DFT results

r²SCAN+rVV10 gives BaTlInAs2 (C2/m) an energy spacing of the two uppermost valence bands of 0.60 eV.